CAN-type AlPO4 at 480 K and 6 bar was studied in PBE-D3(BJ), where its energy above the quartz form equals 10.4 kJ/mol per T.
ATS-type SiO2 at 240 K and 2 bar was studied in PBE-D3(BJ), where its energy above the quartz form equals 10.2 kJ/mol per T.